InF<sub>3</sub> in R-3c, copper interstitial, defect formation energy minimized over growth conditions
functional: r2SCAN with HSE06 band edges
remark: further charges may be stable
defect formation energy at the valence band maximum (q = +3): -8.03 eV
defect formation energy at the valence band maximum (q = +2): -7.27 eV
defect formation energy at the valence band maximum (q = +1): -3.58 eV

Pd<sub>3</sub>P<sub>2</sub>S<sub>8</sub> in P-3m1, arsenic substitutional on sulfur, 6i site, fractional coordinates 0.18, 0.82, 0.19, growth regime where this defect forms most readily
functional: r2SCAN+rVV10 with HSE06 band edges
defect formation energy at the valence band maximum (q = +1): 0.91 eV
defect formation energy at the valence band maximum (q = -1): 2.67 eV

stibnite Sb<sub>2</sub>S<sub>3</sub>, sulfur-on-antimony antisite, Wyckoff 4c, x = 0.03, y = 0.25, z = 0.17, in the chemical potential limit that most favors the defect
functional: r2SCAN+rVV10 with HSE06 band edges
remark: further charges may be stable
defect formation energy at the valence band maximum (q = +1): 0.35 eV
defect formation energy at the valence band maximum (q = 0): 0.99 eV
defect formation energy at the valence band maximum (q = -1): 1.50 eV

olivine-type MgAl<sub>2</sub>S<sub>4</sub>, fluorine substitutional on sulfur, 8d site (0.16, 0.5, 0.24), growth conditions most favorable to the defect
functional: r2SCAN with HSE06 band edges
defect formation energy at the valence band maximum (q = +1): -1.58 eV
defect formation energy at the valence band maximum (q = -1): 5.72 eV

Na<sub>4</sub>MgTeO<sub>6</sub> in C2, oxygen interstitial, defect formation energy minimized over growth conditions
functional: r2SCAN with HSE06 band edges
defect formation energy at the valence band maximum (q = +2): 1.65 eV
defect formation energy at the valence band maximum (q = +1): 1.23 eV
defect formation energy at the valence band maximum (q = 0): 2.71 eV
defect formation energy at the valence band maximum (q = -1): 7.56 eV
defect formation energy at the valence band maximum (q = -2): 12.31 eV

As<sub>2</sub>SO<sub>6</sub> in P2<sub>1</sub>2<sub>1</sub>2, fluorine substitutional on oxygen, Wyckoff 4c, x = 0.09, y = 0.24, z = 0.87, in the chemical potential limit that most favors the defect
functional: r2SCAN+rVV10 with HSE06 band edges
remark: further charges may be stable
defect formation energy at the valence band maximum (q = +1): -1.32 eV
defect formation energy at the valence band maximum (q = 0): 1.75 eV
defect formation energy at the valence band maximum (q = -1): 4.79 eV

B<sub>2</sub>AsP in P-4m2, oxygen substitutional on phosphorus, defect formation energy minimized over growth conditions
functional: r2SCAN with HSE06 band edges
defect formation energy at the valence band maximum (q = +1): 4.22 eV
defect formation energy at the valence band maximum (q = 0): 4.75 eV
defect formation energy at the valence band maximum (q = -1): 6.59 eV

beta-V2O5 in P21/m, V vacancy, site 2e at 0.74 0.25 0.22, in equilibrium with the phases into which the crystal would decompose
functional: r2SCAN+rVV10 with HSE06 band edges
defect formation energy at the valence band maximum (q = 0): 5.10 eV
defect formation energy at the valence band maximum (q = -1): 6.44 eV
defect formation energy at the valence band maximum (q = -2): 8.98 eV
defect formation energy at the valence band maximum (q = -4): 14.49 eV

ilmenite-type ZnTiO3 in R-3, Ti on Zn's site, in the growth that favours it most
functional: r2SCAN with HSE06 band edges
remark: further charges may be stable
defect formation energy at the valence band maximum (q = +2): -6.19 eV
defect formation energy at the valence band maximum (q = 0): 1.30 eV

CaMg<sub>3</sub>SiN<sub>4</sub> in I4<sub>1</sub>/a, hydrogen interstitial, defect formation energy minimized over growth conditions
functional: r2SCAN with HSE06 band edges
defect formation energy at the valence band maximum (q = +1): -0.89 eV
defect formation energy at the valence band maximum (q = -1): 3.63 eV

orthorhombic PbZrO<sub>3</sub>, aluminum substitutional on zirconium, defect formation energy minimized over growth conditions
functional: r2SCAN with HSE06 band edges
defect formation energy at the valence band maximum (q = -1): 2.24 eV

BaGeSiS4 in P21/m, Al on Si's site, in the growth that favours it most
functional: r2SCAN+rVV10 with HSE06 band edges
defect formation energy at the valence band maximum (q = +1): 0.87 eV
defect formation energy at the valence band maximum (q = 0): 1.28 eV
defect formation energy at the valence band maximum (q = -1): 2.19 eV

CH<sub>10</sub>AlFN<sub>2</sub>O<sub>6</sub>P<sub>2</sub> in Cmcm, oxygen vacancy, lattice site 16h, frac. coords 0.08 0.16 0.57, host decomposition products as atomic reservoirs
functional: r2SCAN+rVV10 with HSE06 band edges
remark: further charges may be stable
defect formation energy at the valence band maximum (q = +2): -2.43 eV
defect formation energy at the valence band maximum (q = +1): -0.76 eV
defect formation energy at the valence band maximum (q = 0): 2.00 eV

Na3Cd2AsO6 in C2/m, As vacancy, in the growth that favours it most
functional: r2SCAN with HSE06 band edges
defect formation energy at the valence band maximum (q = -5): 15.75 eV

ZnAl<sub>2</sub>S<sub>4</sub> in Fd-3m, aluminum vacancy, defect formation energy minimized over growth conditions
functional: r2SCAN with HSE06 band edges
remark: further charges may be stable
defect formation energy at the valence band maximum (q = +3): 1.04 eV
defect formation energy at the valence band maximum (q = +2): 1.23 eV
defect formation energy at the valence band maximum (q = +1): 1.90 eV
defect formation energy at the valence band maximum (q = 0): 3.63 eV
defect formation energy at the valence band maximum (q = -1): 4.65 eV
defect formation energy at the valence band maximum (q = -2): 6.22 eV

ordered Cd<sub>0.8</sub>Zn<sub>0.2</sub>S in R3m, cadmium vacancy, 3a site (0, 0, 0.2), most favorable growth conditions for the defect
functional: r2SCAN with HSE06 band edges
remark: further charges may be stable
defect formation energy at the valence band maximum (q = -2): 4.32 eV